DFT results

compound; symmetry; experiment; method; isochoric heat capacity (50 K) [J/(mol K)]; isochoric heat capacity (100 K) [J/(mol K)]; isochoric heat capacity (200 K) [J/(mol K)]; isochoric heat capacity (298 K) [J/(mol K)]; isochoric heat capacity (600 K) [J/(mol K)]; isochoric heat capacity (1000 K) [J/(mol K)]
Zr2YF11; Ibam; -; r²SCAN; 56; 143; 248; 293; 333; 343
cubic spinel cobalt ferrite (CoFe2O4); -; heat capacity = 152.2 J/(mol K) (spinel, ceramic, 296.02 K); r2SCAN+U; 13.3; 47.6; 105.7; 135.1; 163.1; 170.1
Y9In3N2; P-3m1; -; r²SCAN; 132; 241; 308; 329; 344; 347
VCsI3; P63/mmc; -; r2SCAN+U+rVV10; 77.5; 105.5; 119.0; 122.0; 124.0; 124.5
Au2Se; P4/nmm; -; r2SCAN+rVV10; 41.4; 60.3; 70.2; 72.6; 74.4; 74.7
RhCuCa3O6; C2/c; -; r²SCAN; 28; 94; 182; 222; 258; 268
CaCd2P2; P-3m1; -; r²SCAN; 40.5; 79.0; 108.5; 117.0; 122.5; 124.0
WLi4O5; P-1; -; r²SCAN; 16; 58; 140; 184; 229; 242
MgAs4; P41212; -; r²SCAN; 35.0; 75.5; 107.5; 116.5; 122.5; 124.0
ThAg2Ba2Se5; C2/m; -; r2SCAN+rVV10; 126; 200; 235; 243; 248; 249
corundum-type Ta2Mg4O9; P-3c1; -; r²SCAN; 26; 88; 210; 276; 344; 363
benitoite-type SnBaSi3O9; -; -; r²SCAN; 39; 94; 176; 230; 304; 330
Na2Mg2AsP; P4mm; -; r²SCAN; 38.4; 87.0; 126.6; 138.0; 146.4; 148.8
Zn3SeS2; Cc; -; r²SCAN; 39.6; 84.0; 124.8; 137.4; 146.4; 148.2
Pb4AgO4Cl; P4/n; -; r2SCAN+rVV10; 96; 150; 202; 223; 242; 247
PdRb2F4; P4/mmm; -; r²SCAN; 60.9; 103.6; 141.4; 156.1; 169.4; 172.9
YKRb2F6; P21/c; -; r²SCAN; 88; 155; 210; 229; 244; 247
Hg3Te2Br2; I213; -; r2SCAN+rVV10; 114.1; 151.9; 168.0; 171.5; 173.6; 174.3
V2MnCs2O6Br2; Cmm2; -; r2SCAN+U; 117; 178; 235; 264; 302; 316
scandium aluminate perovskite (ScAlO3); -; -; r²SCAN; 4.0; 21.5; 61.5; 86.5; 113.0; 120.0
Y3O3S; R-3; -; r²SCAN; 20.3; 65.1; 121.8; 146.3; 166.6; 171.5
germanium monoxide (GeO); Pmn21; -; r2SCAN+rVV10; 9.2; 20.2; 34.2; 41.0; 47.2; 49.0
SrFeF4; I4/mcm; -; r2SCAN+U; 33.0; 75.0; 117.6; 132.6; 145.2; 148.2
alpha-WLa2O6; -; -; r²SCAN; 37.8; 85.5; 145.8; 177.3; 209.7; 218.7
GdOs2CP; Cmcm; -; r²SCAN; 31.0; 63.0; 93.0; 106.0; 118.5; 122.5
InAsF6; R-3; -; r²SCAN; 62.4; 88.8; 133.6; 160.0; 187.2; 195.2
K3BiO4; P-1; -; r²SCAN; 52.0; 107.2; 153.6; 173.6; 192.0; 196.8
Cr3Ba2As2O2; I4/mmm; -; r²SCAN; 59.4; 128.7; 186.3; 204.3; 218.7; 222.3
zirconium(IV) nitride (Zr3N4); R-3m; -; r²SCAN; 20.3; 54.6; 103.6; 130.9; 161.0; 169.4
OsNa3H7; P42/mnm; -; r²SCAN; 40; 77; 116; 145; 202; 238
Cs2KRh(CN)6; P21/c; -; r²SCAN; 115; 181; 261; 301; 342; 366
TlLi4F7; F-43m; -; r²SCAN; 49; 109; 198; 242; 283; 293